1. Cs2WMn2As4 [P42/nnm]: r²SCAN+rVV10 net magnetic moment μ 0.00 Bohr magnetons per atom